DFT results

formula; symmetry; case; method; lowest zone-center optical phonon frequency (negative if imaginary) [1/cm]
W5Ag; Cmmm; -; HISS; 84.86
Li2HfCl6; R-3; -3% uniaxial strain along [11-20], other dimensions held; PET-OMat-S+D3(BJ) (machine-learned potential); 88.55